Calculated properties

| formula | functional | valence offset (film less substrate) [eV] | conduction offset (film less substrate) [eV] |
|---|---|---|---|
| Fm3̄m Li₂S (110) on I4̄2d CuGaS₂ (101) | r²SCAN+rVV10 with HSE06 band edges | -1.34 | 0.800 |
| Pnma CaSnO₃ (001) on P4̄m2 AlInAs₂ (100) [zincblende (110)] | r²SCAN+rVV10 with HSE06 band edges | -3.45 | -0.643 |